Calculated properties

Task: estimate the r2SCAN with HSE06 band edges result for a vacancy on the silicon sublattice in 9R-barium metasilicate (6c position, (x, y, z) = (0, 0, 0.38)).
Answer: (-3/-4) level relative to the valence band maximum 1.67 eV and (-3/-4) level's depth below the conduction band minimum 3.64 eV

Q: What does DFT-HSE06 give for a manganese dopant on a gallium site neighboring beryllium at an interstitial site in gallium(III) nitride?
A: The (+3/+2) level relative to the valence band maximum is 0.02 eV, the (+3/+2) level's depth below the conduction band minimum is 3.17 eV, the (+2/+1) level relative to the valence band maximum is 0.71 eV and the (+2/+1) level's depth below the conduction band minimum is 2.49 eV.

Task: estimate the DD-RSH-CAM result for a zinc dopant on a magnesium site in alpha-magnesium sulphate.
Answer: (0/-2) level relative to the valence band maximum 9.14 eV and (0/-2) level's depth below the conduction band minimum 1.56 eV

Q: What does DD-RSH-CAM give for a gallium antisite on the strontium site in strontium gallate [P2$_{1}$, No. 4]?
A: The (+1/0) level relative to the valence band maximum is 4.83 eV, the (+1/0) level's depth below the conduction band minimum is 1.96 eV, the (0/-1) level relative to the valence band maximum is 5.14 eV and the (0/-1) level's depth below the conduction band minimum is 1.65 eV.

Task: estimate the DFT-HSE06 result for an aluminum dopant on a magnesium site neighboring a boron dopant on a magnesium site in magnesia (remark: Al_Mg–B_Mg can rearrange into a lower defect).
Answer: (+2/+1) level relative to the valence band maximum 5.43 eV and (+2/+1) level's depth below the conduction band minimum 1.11 eV

Task: estimate the r2SCAN with HSE06 band edges result for a zinc antisite on the copper site in copper zinc silicon selenide [Pmn2$_{1}$, No. 31].
Answer: (+1/0) level relative to the valence band maximum 1.66 eV and (+1/0) level's depth below the conduction band minimum 0.02 eV

Q: What does DD-RSH-CAM give for W on At's site in GeAt4O12 [P-1] (site 2i at 0.49 0.78 0.73)?
A: The (+1/-1) level relative to the valence band maximum is 2.53 eV and the (+1/-1) level's depth below the conduction band minimum is 1.57 eV.

Q: What does r2SCAN with HSE06 band edges give for a vacancy on the oxygen sublattice in Ca$_{3}$In$_{2}$Si$_{3}$O$_{12}$ [Ia-3d, No. 230] (remark: further charges may be stable)?
A: The (+2/0) level relative to the valence band maximum is 3.26 eV and the (+2/0) level's depth below the conduction band minimum is 2.40 eV.

Q: What does r2SCAN with HSE06 band edges give for a tellurium dopant on an antimony site in Pa$_{3}$Rh$_{3}$Sb$_{4}$ [I-43d, No. 220] (remark: further charges may be stable)?
A: The (+1/0) level relative to the valence band maximum is 0.89 eV and the (+1/0) level's depth below the conduction band minimum is 0.02 eV.

Task: estimate the DFT-HSE06 result for a lithium dopant on a magnesium site in BaCaMgSbP [Cmc2$_{1}$, No. 36].
Answer: (0/-1) level relative to the valence band maximum 0.04 eV and (0/-1) level's depth below the conduction band minimum 1.26 eV

Q: What does DD-RSH-CAM give for a vacancy on the oxygen sublattice in BaCl$_{2}$·H$_{2}$O [Pnma, No. 62] (remark: further charges may be stable)?
A: The (+2/0) level relative to the valence band maximum is 3.22 eV and the (+2/0) level's depth below the conduction band minimum is 5.41 eV.

Task: estimate the DFT-r2SCAN result for F on O's site next to Si on Zn's site in wurtzite ZnO [P63mc] (remark: F_O–Si_Zn(+1) has rearranged away from the named sites; at or just beyond a band edge in HSE06).
Answer: (+3/+1) level relative to the valence band maximum 1.60 eV

Q: What does r2SCAN with HSE06 band edges give for a vacancy on the oxygen sublattice in perovskite YGaO$_{3}$ [Pnma, No. 62] (Wyckoff position 8d at (0.2, 0.55, 0.7)) (remark: further charges may be stable)?
A: The (+2/+1) level relative to the valence band maximum is 3.43 eV, the (+2/+1) level's depth below the conduction band minimum is 2.38 eV, the (+1/0) level relative to the valence band maximum is 3.63 eV, the (+1/0) level's depth below the conduction band minimum is 2.19 eV, the (0/-2) level relative to the valence band maximum is 5.36 eV and the (0/-2) level's depth below the conduction band minimum is 0.46 eV.

Q: What does PBE0 give for a vacancy of La next to a vacancy of O in hexagonal La2O3 [P-3m1] (remark: the host may rearrange around v_La–v_O(+1))?
A: The (+1/-1) level relative to the valence band maximum is 1.73 eV.

Q: What does DFT-r2SCAN give for a lanthanum dopant on an yttrium site in amorphous Y$_{0.4}$O$_{0.6}$ (site-to-site average) (remark: the same calculation in HSE06 failed its lab check; a learned potential made the glass)?
A: The (+1/0) level relative to the valence band maximum is 0.15 eV and the (0/-1) level relative to the valence band maximum is 3.92 eV.

Task: estimate the PBE0 result for a hafnium dopant on a silicon site neighboring a zirconium dopant on a silicon site in quartz (silicon dioxide) [P3$_{2}$21, No. 154].
Answer: (+1/0) level relative to the valence band maximum 1.07 eV and (0/-1) level relative to the valence band maximum 7.41 eV